DFT results

Hf2RhZn in P4/mmm
functional: HISS
DOS near EF (about ±0.2 eV): 0.423 states/eV per atom
average Fermi velocity: 5.529 10⁵ m/s

Ti4MoCu3 intermetallic in P4/mmm
functional: DFT-r2SCAN
DOS near EF (about ±0.2 eV): 0.746 states/eV per atom
spin polarization ratio near the Fermi energy: -2.16 %
largest local spin magnetic moment μ_spin: 0.712 μ_B

RhPt3 intermetallic in Pm-3m
functional: r²SCAN+rVV10
DOS near EF (about ±0.2 eV): 1.715 states/eV per atom

RuPt5 intermetallic in Cmmm, on the lattice of RuIr5
functional: DFT-r2SCAN
DOS near EF (about ±0.2 eV): 1.360 states/eV per atom

TiGaAl intermetallic in P4/nmm, on the lattice of HfGaAl
functional: DFT-HSE06
DOS near EF (about ±0.2 eV): 0.439 states/eV per atom

Li2Ga in Cmcm, +1% uniaxial strain along [010]
functional: r²SCAN+SOC
DOS near EF (about ±0.2 eV): 0.216 states/eV per atom
ΔE vs. the undeformed cell: 0.262 meV per atom
uniaxial stress (tension positive): 0.503 GPa

SrAgIn intermetallic in Imm2, -0.75% biaxial strain in the (001) plane
functional: DFT-PBEsol
DOS near EF (about ±0.2 eV): 0.571 states/eV per atom
ΔE vs. the undeformed cell: 0.696 meV per atom
avg. in-plane stress (+ = tension): -0.522 GPa

Ba3CaLa2N4 in Pm, at 1.5 GPa
functional: DFT-PBEsol
DOS near EF (about ±0.2 eV): 0.350 states/eV per atom

TiWVC3 (titanium tungsten vanadium carbide) in P3m1, -0.5% biaxial strain in the (10-10) plane
functional: PBEsol+SOC
DOS near EF (about ±0.2 eV): 0.477 states/eV per atom

La4Ge2SSe in Cmmm
functional: DFT-HSE06
DOS near EF (about ±0.2 eV): 0.168 states/eV per atom
GH: 40.01 GPa
Hill-averaged Young's modulus: 100.0 GPa
νH: 0.250
vL (polycrystal): 4.518 km/s
vt (polycrystal): 2.609 km/s

Zr4P2Se3S in Pm, -2.25% uniaxial strain along [100]
functional: MS-B86bl
remark: doubtful
DOS near EF (about ±0.2 eV): 0.328 states/eV per atom

AuZn3 intermetallic in Pm-3m, on the lattice of AuNi3
functional: DFT-HSE06
DOS near EF (about ±0.2 eV): 0.164 states/eV per atom
average Fermi velocity: 16.52 10⁵ m/s

Mn2Ir4GaAl intermetallic in P4/mmm
functional: TASK
DOS near EF (about ±0.2 eV): 0.460 states/eV per atom
spin polarization ratio near the Fermi energy: 73.32 %
largest local spin magnetic moment μ_spin: 3.984 μ_B

Hf2Ni4ZnGa intermetallic in P-3m1
functional: mBEEF
DOS near EF (about ±0.2 eV): 0.614 states/eV per atom

ordered WGe0.5Si1.5 in C2
functional: optB88-vdW
DOS near EF (about ±0.2 eV): 0.371 states/eV per atom

CoCuAl intermetallic in I4mm, +0.75% uniaxial strain along [100]
functional: DFT-PBEsol
DOS near EF (about ±0.2 eV): 0.506 states/eV per atom
average Fermi velocity: 3.709 10⁵ m/s